Computed values

Q: What does HSEsol give for Li2ZnSnS3Se (P1)?
A: The unit cell volume is 172.7 Å³ and the number of atoms in the cell is 8.

Q: What does DFT-HSE06 give for Mg4PdGa (I422)?
A: The unit cell volume (12 atoms) is 232.9 Å³ and the volume per atom is 19.41 Å³.

Q: What does PET-OMAD-S+D3(BJ) (machine-learned potential) give for beta-TaNO (P2_1/c)?
A: The unit cell volume (12 atoms) is 125.1 Å³.

Task: estimate the MACE-MPA-0 (machine-learned potential) result for Zr5C2N3 (R-3m).
Answer: unit cell volume (hexagonal axes) 375.9 Å³ and number of formula units Z 3

Q: What does mBEEF give for AgCu2Al (P-6m2)?
A: The unit cell volume (4 atoms) is 55.14 Å³.

Task: estimate the DFT-PBEsol result for B2 CsCl.
Answer: unit cell volume (Z = 1) 67.48 Å³

Q: What does r²SCAN+rVV10 give for Zn2(OH)4·5H2O (P1)?
A: The unit cell volume is 196.8 Å³ and the number of formula units Z is 1.

Task: estimate the DFT-PBE result for VCo4Ge2 (P4_2/mnm).
Answer: unit cell volume 179.5 Å³, number of formula units Z 2 and volume per atom 12.82 Å³

Q: What does r²SCAN+rVV10 give for Zn2OF2 (P-3m1)?
A: The unit cell volume is 53.55 Å³, the number of atoms in the cell is 5 and the volume per atom is 10.71 Å³.

Task: estimate the SevenNet-l3i5 (machine-learned potential) result for Zn4Te3Se (Pm-3m).
Answer: unit cell volume (8 atoms) 183.8 Å³

Task: estimate the DFT-PBEsol result for Pb3SnC2 (P-3m1).
Answer: unit cell volume (12 atoms) 289.3 Å³

Q: What does HISS give for BaAu3Tl3 (Pmmn)?
A: The unit cell volume is 364.0 Å³, the number of formula units Z is 2 and the volume per atom is 26.00 Å³.

Q: What does DFT-r2SCAN give for Ni2AgGe (P4/mmm)?
A: The unit cell volume (Z = 1) is 51.86 Å³.

Q: What does optB88-vdW give for TaP (P-6m2)?
A: The unit cell volume is 32.09 Å³ and the number of atoms in the cell is 2.

Q: What does PET-OMat-S (machine-learned potential) give for α-Sn?
A: The unit cell volume (8 atoms) is 294.5 Å³ and the volume per atom is 36.82 Å³.

Q: What does DFT-PBEsol give for MnU2O6 (P4_2/mnm)?
A: The unit cell volume is 247.0 Å³ and the number of atoms in the cell is 18.